Calculated properties

[hybrid DFT (HSE06)] RbNiPS4 (I4/mcm): calculated band gap = 2.89 eV
[DFT-PBEsol] La2Cu3Si (lanthanum copper silicide) (Pmm2): atomic volume = 20.4 Å^3/atom
[DFT (r2SCAN)] D022 vanadium trialuminide, Rh atom occupying a vanadium lattice site (Rh_V), 1 of 9 replaced: unit-cell edge length a = 3.760 Å, length of lattice vector c = 8.179 Å, average distance from the impurity site to the 12 nearest atoms = 2.742 Å, volumetric strain based on volume per atom = 0.069 %
[DFT (r2SCAN)] CrCo6Ga5 intermetallic (Cmmm): logarithmic volume derivative of the magnetic moment = 1.90, B = 182 GPa
[r²SCAN+SOC] TiNi2Ir intermetallic (P4/mmm): orbital magnetic moment of titanium with spins along c = -0.003 Bohr magnetons, orbital magnetic moment of iridium with spins along c = 0.021 Bohr magnetons, orbital contribution to the Ti magnetic moment with spins oriented along the a axis = -0.001 Bohr magnetons
[HSE06+SOC] AgAuF6 (silver gold fluoride) (R-3), p-type conduction: peak τ-scaled power factor σS²/τ at 300 K = 67 ×10¹⁰ W/(m K² s), peak τ-scaled power factor σS²/τ at 600 K = 120 ×10¹⁰ W/(m K² s), peak τ-scaled power factor σS²/τ at 900 K = 140 ×10¹⁰ W/(m K² s)
[DFT (r2SCAN)] SrMg3Ga intermetallic (P2_1/m): ρλ figure of merit along the worst transport axis = 29.7 ×10⁻¹⁶ Ω m²
[DFT (LDA)] thortveitite-type scandium pyrogermanate: atomic volume = 12.2 Å^3/atom
[PBEsol+DMFT] LiMnN (Pmn21): maximum PM-phase persistent d-shell moment = 1.230 Bohr magnetons, maximum instantaneous local moment of a d shell = 2.307 Bohr magnetons, mass enhancement m*/m = 3.091
[DFT (r2SCAN)] MgZn2SeTe2 (Imm2): low-frequency dielectric constant = 9.1
[DFT (r2SCAN)] NaLiMgGe (F-43m): E_above_hull = 51 meV atom⁻¹, E_coh per atom = 2.32 eV per atom, ρ = 2.85 g/cm^3
[r²SCAN+U] Ac2CuPdO6 (actinium copper palladium oxide) (P2_1/c): mean Bader basin volume V_Bader of Cu = 8.3 Å3, mean Bader basin volume V_Bader of Pd = 10.6 Å3, mean Bader basin volume V_Bader of Ac = 20.0 Å3, mean Bader basin volume V_Bader of O = 11.7 Å3
[DFT-PBEsol] TiNiSb2 (P-3m1), (10-10) surface, no spin: surface energy per unit area = 1.19 J m⁻²
[r²SCAN+SOC] Nb10Ga7 intermetallic (P-31m): DOS near EF (about ±0.4 eV) = 0.476 states/eV per atom
[r²SCAN with HSE06 band edges] Sm(SeO3)Cl (Pnma), H at an interstitial site (H_i): emission FWHM at 300 K for hole capture in charge state 0 = 0.81 eV
[DFT (r2SCAN)] Na2CaGe6O14 (C2): E_form = -2.02 eV per atom